First-principles data

Calculations on L21 ZrNi2Ga with PBEsol+DMFT yield an electronic specific heat coefficient of 9.788 mJ/(mol K²). In the lab, it shows a Sommerfeld coefficient of 17.32 mJ/(mol K²) (Heusler).